{"compound": "wurtzite MgTe", "system": "under biaxial strain of +2% in the (11-20) plane", "method": "PBEsol", "lowest zone-center optical phonon frequency (negative if imaginary) [cm^-1]": 37.18, "average high-frequency dielectric constant": 5.583}
{"compound": "Cu2AgTi", "space_group": "I-4m2", "method": "PET-OMat-S (machine-learned potential)", "lowest zone-center optical phonon frequency (negative if imaginary) [cm^-1]": 129.6}
{"compound": "ordered Si1.5Ge0.5C", "space_group": "C2", "system": "(100) face, film 5.1 angstroms in thickness", "method": "LDA", "remark": "doubtful: it includes the strain energy of another functional's geometry", "surface energy per unit area [J/m^2]": 1.43}
{"compound": "AlNi2NaO6", "space_group": "C2/m", "method": "PBEsol", "magnetic moment per atom [μ_B/atom]": 0.00}
{"compound": "TaScO2F4", "space_group": "Amm2", "method": "r2SCAN+rVV10", "magnetic moment per atom [μ_B/atom]": 0.00}
{"compound": "CuAl2-type Ta2Ni", "space_group": "I4/mcm", "method": "PBE", "D(E) averaged from about 0.2 eV below to about 0.2 eV above E_F [states/eV per atom]": 1.000}
{"compound": "hexagonal diamond Si", "system": "under biaxial strain of +3% in the (0001) plane", "method": "r²SCAN", "E(ε) − E(0) [meV atom⁻¹]": 25.88, "⟨σ_∥⟩ (tension positive) [GPa]": 6.529}
{"compound": "Fe4NiAl8", "space_group": "I4/mmm", "system": "u: 8.5, double counting: fixed, kelvin: 600", "method": "PBEsol+DMFT at 600 K with U = 8.5 eV and a fixed double counting, paramagnetic", "energy gap from paramagnetic DMFT [eV]": 0.0, "DMFT quasiparticle mass enhancement m*/m_b": 1.3, "DMFT Sommerfeld coefficient per mole of formula units [mJ/(mol K²)]": 6.1, "DMFT long-time local moment along one axis in the paramagnetic state, maximum over sites [μB]": 0.1, "maximum root-mean-square z component of the instantaneous local moment in DMFT [μB]": 1.61}
{"compound": "LuAgS2", "space_group": "I4_1md", "method": "r²SCAN", "calculated density [g cm⁻³]": 6.85, "energy relative to competing phases [meV atom⁻¹]": 22, "energy of cohesion [eV atom⁻¹]": 4.77}
{"compound": "ordered YSc0.5Al0.5N2", "space_group": "R-3m", "method": "PBEsol", "lowest zone-center optical phonon frequency (negative if imaginary) [cm^-1]": 104.0, "Tr(κ_L)/3 at 300 K [W/m-K]": 6.748, "basal-plane (⊥ c) lattice thermal conductivity at T = 300 K [W/m-K]": 7.290, "c-axis component of the lattice thermal conductivity tensor at 300 K [W/m-K]": 5.665, "direction-averaged lattice contribution to the thermal conductivity at 300 K with every element isotopically pure [W/m-K]": 6.749}
{"compound": "B2 IrAl", "space_group": "Pm-3m", "system": "at 8 GPa", "method": "PBEsol", "remark": "doubtful", "D(E) averaged from about 0.2 eV below to about 0.2 eV above E_F [states/eV per atom]": 0.213}
{"compound": "NaPdIn2", "space_group": "P4/mmm", "method": "r²SCAN", "magnetic moment per atom [μ_B/atom]": 0.00}